DFT results

Compound & Space group & Method & Remark & Result \\
\hline
cubic VCl$_{2}$ & Fm$\bar{3}$m & DFT-PBE & another spin order may be lower & total spin moment 3.0 μB/formula unit \\
monoclinic La$_{7}$GeP$_{5}$ & C2/m & r²SCAN+rVV10 & the magnetic order is undecided & total magnetic moment 1.02 μB/formula unit \\
trigonal K$_{4}$SmZn$_{3}$ & P$\bar{3}$m1 & DFT-r2SCAN & 4f moments left out & magnetic moment 0.00 μB per formula unit \\
tetragonal ThNiCuGe$_{2}$ & I$\bar{4}$m2 & DFT-r2SCAN & - & magnetic moment per formula unit 0.00 μB \\
hexagonal WReS$_{4}$ & P$\bar{6}$m2 & r²SCAN+rVV10 & another spin order may be lower & net moment 0.89 μB/formula unit \\
NaSrTa2O6 & Cmmm & DFT-r2SCAN & - & magnetic moment 0.00 μB/formula unit \\
RuSi4P4 & P21 & DFT-r2SCAN & - & magnetic moment 0.00 μB/formula unit \\
tetragonal YFeSi$_{3}$ & I4mm & DFT-r2SCAN & - & net magnetic moment 0.00 μB/formula unit \\
hexagonal SrCu$_{4}$Si & P$\bar{6}$m2 & DFT-r2SCAN & - & magnetic moment 0.00 μB per formula unit \\
trigonal Mg$_{4}$Zn$_{3}$NiO$_{8}$ & P3m1 & DFT-r2SCAN & another spin order may be lower & magnetic moment 2.00 μB/formula unit \\
tetragonal La$_{2}$Ni$_{2}$Si & I4/mmm & DFT-r2SCAN & - & magnetic moment 0.00 μB/formula unit \\
CdCl2-type MnCl$_{2}$ & - & mBJ & not the ground state & magnetic moment 5.00 μB/formula unit \\